Compound; Space group; System; Method; Result
rhombohedral As2Te2S; R-3m; -; r2SCAN+rVV10; "vib. entropy (50 K) 36.0 J/(mol K); vib. entropy (100 K) 89.0 J/(mol K); vib. entropy (200 K) 163.0 J/(mol K); vib. entropy (298 K) 210.5 J/(mol K); vib. entropy (600 K) 296.0 J/(mol K); vib. entropy (1000 K) 359.5 J/(mol K)"
tetragonal intermetallic TaVCu6Zn4; I4/mmm; at 5 GPa; PBEsol+DMFT; Sommerfeld coefficient 15.20 mJ/(mol K²)